Fe₃Rh (Fm3̄m), transition: Curie by PBE linear response, Monte Carlo => T_C from linear-response J_ij 1086 K
half-Heusler MnPdSb, transition: Curie by PBE linear response, Monte Carlo => T_C from linear-response J_ij 769 K [experiment: Curie temperature = 500 K (C1b)]